1. tetragonal RhRuBaP2 (I-4m2): HSE03 calculated band gap 0.00 eV
2. CaMnFeGe2 (I-4m2), (100) surface, 3.9 Å film: HSE12s calculated band gap 0.00 eV
3. hexagonal Bi3Ga3Zr10 (P-62m): DFT (r2SCAN) calculated band gap 0.00 eV
4. orthorhombic W3MoTe8 (Imm2), +1% biaxial strain in the (010) plane: PBE0 calculated band gap 1.86 eV
5. orthorhombic GaNaRb2Sb2 (Ibam): hybrid DFT (HSE06) calculated band gap 1.27 eV
6. SrCdO2 (P4/mmm): hybrid DFT (HSE06) calculated band gap 1.27 eV
7. orthorhombic GaInCa2Se5 (Cmc2_1): hybrid DFT (HSE06) calculated band gap 2.03 eV
8. chalcopyrite GaCuSe2: hybrid DFT (HSE06) calculated band gap 1.35 eV [lab value: band gap 1.68 eV (chalcopyrite, 300 K)]